Simulation summary

GGA-PBEsol predicts that ScGa2AlN4 (space group P3m1) has a unit cell volume of 94.74 Å³, a number of atoms in the cell of 8 and a volume per atom of 11.84 Å³. r2SCAN+rVV10 gives Ba2SrWO6 (barium strontium tungsten oxide) (space group R-3) a unit cell volume (hexagonal axes) of 470.4 Å³ and a number of atoms in the cell of 30.